According to r²SCAN+U, cubic Tl2MgVF6 in Fm-3m has a field gradient Vzz (Tl) of 0.00 ×10²¹ V/m², a field gradient Vzz (Mg) of 0.00 ×10²¹ V/m², a field gradient Vzz (V) of 0.00 ×10²¹ V/m², a field gradient Vzz (F) of 5.82 ×10²¹ V/m² and a field gradient's asymmetry (F) of 0.00. According to r²SCANh, triclinic TlCu12In6Al5S24 in P1 has a theoretical band gap with spin-orbit coupling of 0.81 eV, a density of 4.40 g/cm³ and an energy above competing phases of 27 meV/atom. According to r²SCAN, PdAu2Zn2 in R-3m has an electron phonon coupling lambda of 0.31, a three lowest branches share of lambda of 56 %, a superconducting temperature of 0.00 K, a superconducting temperature anisotropic of 0.00 K, a Sommerfeld coefficient with phonon enhancement of 3.1 mJ/(K² mol of formula units) and a states of both spins at Fermi level of 0.20 per eV per atom. According to r²SCAN, orthorhombic CaRhIr in Imma has a colour CIELAB (L*) of 87, a colour CIELAB (a*) of 2, a colour CIELAB (b*) of 1 and a colour CIELAB (C*) of 2.